First-principles data

According to r²SCAN, melt-quenched amorphous La₂₁.₁Nb₁₃.₅O₆₅.₄ (remark: a learned potential made the glass) has a static dielectric constant of 23.7.
At the r2SCAN+rVV10 level, SnCu (space group R-3m) (remark: doubtful) shows an average band velocity magnitude at EF of 13.29 10⁵ m/s.
At the MACE-MPA-0 (machine-learned potential) level, orthorhombic CsAuZnSe₂ (space group #67) (strained +3.38% in shear between [001] and [100]) shows an energy difference ΔE with respect to the unstrained lattice of 1.178 meV per atom and a shear stress of 0.359 GPa.
At the r2SCAN+U level, orthorhombic GaCrMo₂O₈ (space group #71) shows an atomic volume of 10.6 Å³ per atom.
According to r²SCAN, monoclinic NaYb(BH₄)₄ (space group #15) has a B/G ratio of 1.90, a longitudinal sound velocity of 2.59 km/s, a transverse elastic wave velocity vt of 1.44 km/s, a vm of 1.60 km/s, a Debye temperature of 221 K and a κL,min of 0.65 W/m·K.
According to r2SCAN+U+rVV10, SrMn2Cl6 (space group P-31m) has a theoretical minimum vertical gap between the valence and conduction bands of 4.42 eV.
At the r2SCAN with HSE06 band edges level, the PtCoO₂/GaAs(100) interface (remark: this method failed its lab check) shows an n-SBH of 1.26 eV and a p-SBH of -0.03 eV.
At the HSE level, F migration by the interstitial mechanism in Ga2O3 (space group C2/m) (β-phase, charge +1) (remark: The lowest form's or the saddle's largest moves, in the smaller cell and then in HSE06, add up to over 0.8 Å, so HSE06's value is less sure; At the highest saddle the closed shell isn't the lowest electronic state) shows a migration barrier height along [0 1 0] of 1.94 eV.
According to r²SCAN, karrooite (magnesium dititanate) has a temperature coefficient of the valence band edge at 300 K (fixed lattice) of 0.28 meV/K, a zero-point shift ΔE_VBM without lattice expansion of 276 meV and a VBM renormalization at 300 K without thermal expansion of 315 meV.
At the r²SCAN level, tetragonal La₂YSnO (space group #123) shows a La 5d orbital occupancy per atom of 2.2, a lanthanum 5d band centre (filled states only, Fermi level at zero) of -2.06 eV, a La 4f orbital occupancy per atom of 0.2, a lanthanum 4f band centre (filled states only, Fermi level at zero) of -1.96 eV, an Y 4d orbital occupancy per atom of 1.7 and an yttrium 4d band centre (filled states only, Fermi level at zero) of -2.10 eV.
At the r²SCAN level, LaY (space group Pmmn) shows an average Bader charge of La of -0.06 e and an average Bader charge of Y of 0.06 e.
At the GGA-PBEsol level, monoclinic BaScCuTe₃ (space group #11) shows a minimum optical phonon frequency ω_min at the Γ point (imaginary modes negative) of 33.22 cm^-1.